Task: estimate the r2SCAN+rVV10 result for Sr2AgUS5 [Cmc21].
Answer: unit-cell volume 871.6 Å³ and number of formula units Z 4

Task: estimate the HSE result for Mo2GeN [P63/mmc, No. 194].
Answer: unit-cell volume (Z = 2) 99.99 Å³